YSc4Zr (space group #38) by PBEsol -> magnetic moment 0.00 μB per formula unit